Simulation summary

LaTaON2 (Pna21) | rev-vdW-DF2 | total magnetic moment per formula unit: 0.00 μB
RhS3Sb (No. 62) | vdW-DF3-opt2 | net magnetic moment: 0.00 μB/formula unit
GeNiZr (No. 186) | DFT-PBE | total magnetic moment: 0.00 μB/formula unit
BCRe2 (No. 164) | DFT-PBEsol | total spin moment: 0.00 μB/formula unit
AgCsF6Rb (No. 8) | DFT (r2SCAN) (remark: the magnetic order is undecided) | magnetic moment: 0.00 μB per formula unit
Ni4P2Y (No. 136) | DFT (r2SCAN) | magnetic moment per formula unit: 0.00 μB
GeO3Ti (No. 148) | r2SCAN+U+rVV10 | net moment per formula unit: 0.00 μB
Cl7FeS (No. 14) | r2SCAN+U+rVV10 | total spin moment per formula unit: 0.00 μB
Cl4N3Na5 (No. 12) | DFT (r2SCAN) | magnetic moment: 0.00 μB per formula unit
CsF2Rb (No. 225) | r2SCAN+rVV10 | total spin moment per formula unit: 0.00 μB
FeIr3 (No. 166) | PBEsol+SOC (remark: another spin order may be lower) | total spin moment: 2.95 μB/formula unit
Fe4Ir (No. 87) | TM | magnetic moment: 10.60 μB per formula unit
BaCuIrO5 (No. 2) | DFT (r2SCAN) | total magnetic moment: 0.41 μB/formula unit
B4Be27Fe6 (No. 166) | DFT (r2SCAN) (remark: the magnetic order is undecided) | net moment per formula unit: 7.06 μB
Cs2F6Se (No. 225) | DFT (r2SCAN) | magnetic moment per formula unit: 0.00 μB
W13InAs2 (P4/mmm) | DFT (r2SCAN) | magnetic moment: 0.00 μB per formula unit
AlCaLi2N4NaSi (No. 7) | DFT (r2SCAN) | net magnetic moment: 0.00 μB per formula unit
Ho2PoS2 (Immm) | r2SCAN+rVV10 (remark: 4f moments left out) | magnetic moment: 0.00 μB per formula unit
CoPd2Ti3 (No. 123) | DFT (r2SCAN) (remark: doubtful: it relaxed to a cell whose proportions differ from the given one's by over 8%) | total magnetic moment: 1.86 μB per formula unit
β-manganese monoboride | revPBE | net magnetisation per formula unit: 1.9 μB
manganese tungstate (MnWO4) (No. 216) | hybrid DFT (HSE06) | total magnetic moment: 0.00 μB/formula unit
Al2CoCrPt2Ti2 (No. 115) | DFT-PBEsol | total magnetic moment: 0.92 μB/formula unit
tetragonal stannous fluoride | r2SCAN+rVV10 | net magnetic moment: 0.00 μB/formula unit
BeMoN2 (P63mc) | DFT (r2SCAN) | total spin moment per formula unit: 0.00 μB
BaCo2(PO4)2·H2O (C2) | r2SCAN+U | magnetic moment per formula unit: 0.00 μB
dichromium pentoxide (Cr2O5) (No. 1) | r2SCAN+U | net magnetic moment: 0.00 μB per formula unit
MgMnO5P (No. 9) | r2SCAN+U | net moment per formula unit: 0.00 μB
F3LiMn (No. 161) | DFT (r2SCAN) | net moment: 0.00 μB/formula unit
Mn2Rh3Sb (No. 164) | DFT (r2SCAN) | total magnetic moment per formula unit: 10.00 μB
Al5Lu3Ru (No. 189) | DFT (r2SCAN) | total magnetic moment: 0.00 μB/formula unit
BeBiZr (No. 63) | DFT (r2SCAN) | net magnetic moment: 0.00 μB/formula unit
Ba2F2NiO2 (No. 139) | DFT (r2SCAN) (remark: another spin order may be lower) | magnetic moment per formula unit: 1.19 μB